Simulation summary

At the r2SCAN level, Ba2Ca(VO)2(PO4)4 [Pc, no. 7] shows a field gradient Vzz (Ca) of -2.32 ×10²¹ V/m², a field gradient's asymmetry (Ca) of 0.94, a quadrupole coupling size (Ca) of 2.29 MHz and a highest NQR line (Ca) of 0.444 MHz. At the r2SCAN level, Hf2Fe3Ru [P63/mmc, no. 194] shows a field gradient Vzz (Ru) of -5.00 ×10²¹ V/m², a field gradient's asymmetry (Ru) of 0.00, a quadrupole coupling size (Ru) of 55.6 MHz and a highest NQR line (Ru) of 16.7 MHz. At the r2SCAN level, YPt2Zn2 [I4/mmm, no. 139] shows a field gradient Vzz (Y) of 9.39 ×10²¹ V/m², a field gradient's asymmetry (Y) of 0.00, a field gradient Vzz (Zn) of -1.31 ×10²¹ V/m², a field gradient's asymmetry (Zn) of 0.00, a quadrupole coupling size (Zn) of 3.86 MHz and a highest NQR line (Zn) of 1.16 MHz. At the r2SCAN level, K3YSb2O6 [P-3m1, no. 164] shows a field gradient Vzz (O) of 7.51 ×10²¹ V/m², a field gradient's asymmetry (O) of 0.17, a quadrupole coupling size (O) of 4.65 MHz and a highest NQR line (O) of 1.39 MHz. At the r2SCAN+rVV10 level, C10H9O3N2Cl·H2O [P1, no. 1] shows a field gradient Vzz (Cl) of 34.7 ×10²¹ V/m², a field gradient's asymmetry (Cl) of 0.14, a quadrupole coupling size (Cl) of 68.6 MHz and a highest NQR line (Cl) of 34.4 MHz. According to r2SCAN, EuIrGe2 [Cmcm, no. 63] has a field gradient Vzz (Eu) of 4.86 ×10²¹ V/m², a quadrupole coupling size (Eu) of 106 MHz and a highest NQR line (Eu) of 31.7 MHz. At the r2SCAN level, Ca2NiZn2P3 [P63/mmc, no. 194] shows a field gradient Vzz (Ca) of -0.72 ×10²¹ V/m², a field gradient's asymmetry (Ca) of 0.00, a quadrupole coupling size (Ca) of 0.715 MHz, a highest NQR line (Ca) of 0.153 MHz, a field gradient Vzz (Zn) of 2.42 ×10²¹ V/m² and a field gradient's asymmetry (Zn) of 0.00. At the r2SCAN level, Yb2PdGe6 [Amm2, no. 38] shows a field gradient Vzz (Pd) of -5.61 ×10²¹ V/m², a field gradient's asymmetry (Pd) of 0.58, a quadrupole coupling size (Pd) of 89.6 MHz and a highest NQR line (Pd) of 25.4 MHz. At the r2SCAN level, CuAg4In [P4/mmm, no. 123] shows a field gradient Vzz (Cu) of 0.11 ×10²¹ V/m², a field gradient's asymmetry (Cu) of 0.00, a quadrupole coupling size (Cu) of 0.586 MHz and a highest NQR line (Cu) of 0.293 MHz. At the r2SCAN+rVV10 level, GeTeBr [C2/m, no. 12] shows a field gradient Vzz (Br) of 41.4 ×10²¹ V/m², a field gradient's asymmetry (Br) of 0.05, a quadrupole coupling size (Br) of 309 MHz and a highest NQR line (Br) of 154 MHz. At the r2SCAN level, Ca2Pd3AlSi4 [P-4m2, no. 115] shows a field gradient Vzz (Ca) of 1.56 ×10²¹ V/m², a field gradient's asymmetry (Ca) of 0.13, a quadrupole coupling size (Ca) of 1.54 MHz, a highest NQR line (Ca) of 0.330 MHz, a field gradient Vzz (Al) of -1.11 ×10²¹ V/m² and a field gradient's asymmetry (Al) of 0.00. According to r2SCAN+rVV10, Rb2TcI4Br2 [I4/mmm, no. 139] has a field gradient Vzz (Rb) of -0.39 ×10²¹ V/m², a field gradient's asymmetry (Rb) of 0.05, a quadrupole coupling size (Rb) of 1.27 MHz, a highest NQR line (Rb) of 0.635 MHz, a field gradient Vzz (Tc) of -2.64 ×10²¹ V/m² and a field gradient's asymmetry (Tc) of 0.06. According to r2SCAN+rVV10, RbCaBiCl6 [P-31c] has a field gradient Vzz (Rb) of -0.007 ×10²¹ V/m², a field gradient's asymmetry (Rb) of 0.00, a quadrupole coupling size (Rb) of 0.023 MHz, a highest NQR line (Rb) of 0.011 MHz, a field gradient Vzz (Ca) of 0.27 ×10²¹ V/m² and a field gradient's asymmetry (Ca) of 0.00. According to r2SCAN+rVV10, PdTe2Se2 [C2/m] has a field gradient Vzz (Te) of 40.8 ×10²¹ V/m², a field gradient's asymmetry (Te) of 0.61, a field gradient Vzz (Se) of 33.1 ×10²¹ V/m² and a field gradient's asymmetry (Se) of 0.91. According to r2SCAN, BaIn11Ga [C2/m, no. 12] has a field gradient Vzz (Ba) of 3.85 ×10²¹ V/m², a field gradient's asymmetry (Ba) of 0.35, a quadrupole coupling size (Ba) of 21.9 MHz, a highest NQR line (Ba) of 11.2 MHz, a field gradient Vzz (Ga) of 3.14 ×10²¹ V/m² and a field gradient's asymmetry (Ga) of 0.12. At the r2SCAN level, La2Rh4PtGe3 [P-4m2, no. 115] shows a field gradient Vzz (La) of 3.44 ×10²¹ V/m², a field gradient's asymmetry (La) of 0.49, a quadrupole coupling size (La) of 17.1 MHz and a highest NQR line (La) of 3.58 MHz. According to r2SCAN+rVV10, CsK2Au3Bi2 [R-3m] has a field gradient Vzz (Cs) of -3.54 ×10²¹ V/m², a field gradient's asymmetry (Cs) of 0.00, a quadrupole coupling size (Cs) of 0.294 MHz, a highest NQR line (Cs) of 0.063 MHz, a field gradient Vzz (K) of 1.93 ×10²¹ V/m² and a field gradient's asymmetry (K) of 0.00. At the r2SCAN level, Zr2Ni3Zn [P63/mmc] shows a field gradient Vzz (Zr) of 1.23 ×10²¹ V/m², a field gradient's asymmetry (Zr) of 0.00, a quadrupole coupling size (Zr) of 5.24 MHz, a highest NQR line (Zr) of 1.57 MHz, a field gradient Vzz (Ni) of 1.25 ×10²¹ V/m² and a field gradient's asymmetry (Ni) of 0.93. According to r2SCAN+U+rVV10, CuTa2F12 [P-1, no. 2] has a field gradient Vzz (Cu) of 26.1 ×10²¹ V/m², a field gradient's asymmetry (Cu) of 0.82, a quadrupole coupling size (Cu) of 139 MHz, a highest NQR line (Cu) of 76.8 MHz, a field gradient Vzz (Ta) of -9.92 ×10²¹ V/m² and a field gradient's asymmetry (Ta) of 0.92. At the r2SCAN+U level, Mn6TaO12 [R-3, no. 148] shows a field gradient Vzz (Ta) of 7.06 ×10²¹ V/m², a field gradient's asymmetry (Ta) of 0.00, a quadrupole coupling size (Ta) of 541 MHz and a highest NQR line (Ta) of 116 MHz. At the r2SCAN level, SrMn6Ge6 [Cmmm] shows a field gradient Vzz (Sr) of -1.48 ×10²¹ V/m², a field gradient's asymmetry (Sr) of 0.29, a quadrupole coupling size (Sr) of 10.9 MHz and a highest NQR line (Sr) of 1.80 MHz. At the r2SCAN level, KCuMnSe2S [Cmcm] shows a field gradient Vzz (Se) of -12.7 ×10²¹ V/m², a field gradient's asymmetry (Se) of 0.35, a field gradient Vzz (S) of 7.86 ×10²¹ V/m², a field gradient's asymmetry (S) of 0.74, a quadrupole coupling size (S) of 13.2 MHz and a highest NQR line (S) of 7.17 MHz. At the r2SCAN level, V12PdGe3 [Pmmm, no. 47] shows a field gradient Vzz (Pd) of 2.76 ×10²¹ V/m², a field gradient's asymmetry (Pd) of 0.96, a quadrupole coupling size (Pd) of 44.0 MHz and a highest NQR line (Pd) of 11.7 MHz. According to r2SCAN+rVV10, Ta2CTe2 [P-3m1, no. 164] has a field gradient Vzz (Te) of -14.2 ×10²¹ V/m² and a field gradient's asymmetry (Te) of 0.00. According to r2SCAN+rVV10, La2YFeBi [P4/mmm, no. 123] has a field gradient Vzz (La) of 30.3 ×10²¹ V/m², a field gradient's asymmetry (La) of 0.56, a quadrupole coupling size (La) of 151 MHz, a highest NQR line (La) of 31.2 MHz, a field gradient Vzz (Y) of -16.5 ×10²¹ V/m² and a field gradient's asymmetry (Y) of 0.00. According to r2SCAN+rVV10, ZnInAlTe4 [I-4, no. 82] has a field gradient Vzz (Zn) of 0.52 ×10²¹ V/m², a field gradient's asymmetry (Zn) of 0.00, a quadrupole coupling size (Zn) of 1.55 MHz, a highest NQR line (Zn) of 0.464 MHz, a field gradient Vzz (In) of -0.35 ×10²¹ V/m² and a field gradient's asymmetry (In) of 0.00. At the r2SCAN+rVV10 level, LaEuTe4 [P4mm] shows a field gradient Vzz (La) of 0.84 ×10²¹ V/m², a field gradient's asymmetry (La) of 0.00, a quadrupole coupling size (La) of 4.18 MHz, a highest NQR line (La) of 0.896 MHz, a field gradient Vzz (Eu) of 4.23 ×10²¹ V/m² and a field gradient's asymmetry (Eu) of 0.00. At the r2SCAN+rVV10 level, GeMoTe6 [C2/m, no. 12] shows a field gradient Vzz (Ge) of -11.6 ×10²¹ V/m², a field gradient's asymmetry (Ge) of 0.12, a quadrupole coupling size (Ge) of 54.8 MHz, a highest NQR line (Ge) of 9.12 MHz, a field gradient Vzz (Mo) of -2.20 ×10²¹ V/m² and a field gradient's asymmetry (Mo) of 0.00. According to r2SCAN+rVV10, KInGa2I4 [P2/m, no. 10] has a field gradient Vzz (K) of -0.38 ×10²¹ V/m², a field gradient's asymmetry (K) of 0.08, a quadrupole coupling size (K) of 0.550 MHz, a highest NQR line (K) of 0.275 MHz, a field gradient Vzz (In) of -0.72 ×10²¹ V/m² and a field gradient's asymmetry (In) of 0.03. According to r2SCAN, ScNb3Fe8 [R3m, no. 160] has a field gradient Vzz (Sc) of 0.22 ×10²¹ V/m², a field gradient's asymmetry (Sc) of 0.00, a quadrupole coupling size (Sc) of 1.15 MHz and a highest NQR line (Sc) of 0.247 MHz. At the r2SCAN level, PuRhIrGe2 [I-4m2, no. 119] shows a field gradient Vzz (Ge) of 4.76 ×10²¹ V/m², a field gradient's asymmetry (Ge) of 0.34, a quadrupole coupling size (Ge) of 22.6 MHz and a highest NQR line (Ge) of 3.73 MHz. According to r2SCAN, Zr3TiC2Se2 [P3m1] has a field gradient Vzz (Ti) of 0.72 ×10²¹ V/m², a field gradient's asymmetry (Ti) of 0.00, a quadrupole coupling size (Ti) of 4.33 MHz and a highest NQR line (Ti) of 0.927 MHz.